Simulation summary

r2SCAN+rVV10 gives I4/mmm MoSi2(110) on R-3m TlBiS2(10-14), fit 2 a d_min (film–substrate) of 2.29 angstrom and an interface dipole potential step ΔV of 0.668 eV.
r2SCAN+rVV10 predicts that Fd-3m Mg2GeO4(110) on F-43m InP(110) has a d_min (film–substrate) of 2.14 angstrom and an interface dipole potential step ΔV of 0.512 eV.
r2SCAN+rVV10 predicts that Cmcm TiSi2(021) on P-3m1 HfS2(0001) has a d_min (film–substrate) of 2.68 angstrom and an interface dipole potential step ΔV of -0.37 eV.
r2SCAN+rVV10 gives hexagonal Re(10-10)/tetragonal Sr2TiO4(001) a d_min (film–substrate) of 1.92 angstrom and an interface dipole potential step ΔV of 3.40 eV.
r2SCAN+rVV10 gives tetragonal TiAl(110)/tetragonal ZnSb2O6(100) a d_min (film–substrate) of 1.79 angstrom and an interface dipole potential step ΔV of -1.96 eV.
r2SCAN+rVV10 predicts that P63/mmc RhTe(10-11) on P42/mnm MgF2(110) has a d_min (film–substrate) of 2.40 angstrom and an interface dipole potential step ΔV of -0.449 eV.
r2SCAN+rVV10 predicts that cubic Al(100)/cubic LaN(100) has a d_min (film–substrate) of 1.89 angstrom and an interface dipole potential step ΔV of 1.91 eV.
r2SCAN+rVV10 predicts that tetragonal NbP(101)/rhombohedral CuCrO2(11-20) has a d_min (film–substrate) of 2.05 angstrom and an interface dipole potential step ΔV of 0.495 eV.
r2SCAN+rVV10 gives tetragonal Pt2Si(112)/tetragonal SrHCl(001) a d_min (film–substrate) of 3.01 angstrom and an interface dipole potential step ΔV of 0.32 eV.
r2SCAN+rVV10 predicts that hexagonal Pd2Si(0001)/hexagonal MoS2(0001) has a d_min (film–substrate) of 2.37 angstrom and an interface dipole potential step ΔV of -0.11 eV.
r2SCAN+rVV10 gives I4/mmm SrGa4(112) on Fm-3m PbS(100) a d_min (film–substrate) of 2.52 angstrom.
r2SCAN+rVV10 predicts that P63/mmc Zr(0001) on Pnma SrCaSi(001) has a d_min (film–substrate) of 2.79 angstrom and an interface dipole potential step ΔV of 2.14 eV.
r2SCAN+rVV10 gives tetragonal ZrSiSe(001)/cubic Bi12SiO20(100) a d_min (film–substrate) of 2.23 angstrom and an interface dipole potential step ΔV of 0.70 eV.
r2SCAN+rVV10 predicts that Fm-3m TiN(100) on P-4m2 AlInP2(100) [zincblende (110)] has a d_min (film–substrate) of 2.68 angstrom and an interface dipole potential step ΔV of -1.60 eV.
r2SCAN+rVV10 predicts that hexagonal LiPd(10-11)/cubic LaAlO3(110) has a d_min (film–substrate) of 1.91 angstrom and an interface dipole potential step ΔV of 0.265 eV.
r2SCAN+rVV10 gives cubic Ag(111)/rhombohedral Bi2Te2Se(0001) a d_min (film–substrate) of 2.79 angstrom and an interface dipole potential step ΔV of 0.250 eV.
r2SCAN+rVV10 predicts that cubic BeTe(100)/tetragonal ZnGeAs2(100), coincidence cell 2 has a closest approach of atoms across the junction of 2.23 angstrom.
r2SCAN+rVV10 gives cubic NiSi2(111)/monoclinic Ag2ZnSiS4(010) a d_min (film–substrate) of 2.29 angstrom and an interface dipole potential step ΔV of 0.122 eV.
r2SCAN+rVV10 gives tetragonal RuO2(100)/monoclinic YTaO4(010) a d_min (film–substrate) of 1.92 angstrom and an interface dipole potential step ΔV of -0.181 eV.
r2SCAN+rVV10 predicts that cubic ZnGa2O4(100)/cubic ZnTe(100), coincidence cell 2 has a d_min (film–substrate) of 1.98 angstrom and an interface dipole potential step ΔV of 0.899 eV.
r2SCAN+rVV10 gives cubic PdSb2(110)/orthorhombic MgB7(011) a d_min (film–substrate) of 2.16 angstrom and an interface dipole potential step ΔV of -0.68 eV.
r2SCAN+rVV10 gives P6/mmm TaB2(10-12) on Pm-3m KHgF3(110) a d_min (film–substrate) of 1.95 angstrom and an interface dipole potential step ΔV of -0.447 eV.
r2SCAN+rVV10 predicts that cubic Al(111)/tetragonal Ba3SiO5(001), coincidence cell 3 has a d_min (film–substrate) of 1.76 angstrom and an interface dipole potential step ΔV of 4.21 eV.
r2SCAN+rVV10 predicts that trigonal SiO2(01-11)/hexagonal BN(0001) has a d_min (film–substrate) of 1.47 angstrom.
r2SCAN+rVV10 gives tetragonal HfH2(101)/monoclinic Nb2O5(001) a d_min (film–substrate) of 2.03 angstrom and an interface dipole potential step ΔV of -1.26 eV.
r2SCAN+rVV10 gives cubic LaNi2(100)/monoclinic Y2Si2O7(110) a d_min (film–substrate) of 2.43 angstrom and an interface dipole potential step ΔV of -0.45 eV.
r2SCAN+rVV10 gives cubic Th(111)/rhombohedral RbSmSe2(10-14) a d_min (film–substrate) of 3.09 angstrom.
r2SCAN+rVV10 predicts that cubic Pt(110)/hexagonal InGaO3(11-20), coincidence cell 2 has a d_min (film–substrate) of 2.12 angstrom and an interface dipole potential step ΔV of 1.10 eV.
r2SCAN+rVV10 predicts that hexagonal Ta2GaC(0001)/trigonal Ag2BaS2(10-11) has a d_min (film–substrate) of 2.47 angstrom and an interface dipole potential step ΔV of 2.19 eV.
r2SCAN+rVV10 predicts that I4/mmm In(101) on P-3m1 SnS2(0001) has a d_min (film–substrate) of 2.93 angstrom and an interface dipole potential step ΔV of -1.34 eV.
r2SCAN+rVV10 predicts that tetragonal MgGeP2(110)/orthorhombic BaAu2P4(001) has a d_min (film–substrate) of 2.18 angstrom.
r2SCAN+rVV10 predicts that cubic Au(100)/tetragonal GeO2(100) has a d_min (film–substrate) of 2.58 angstrom and an interface dipole potential step ΔV of -0.462 eV.